Calculated properties

With DFT (r2SCAN), we obtain for Hf2ZrNi4Sb4 [I-42m] a me* of 1.18 m_e.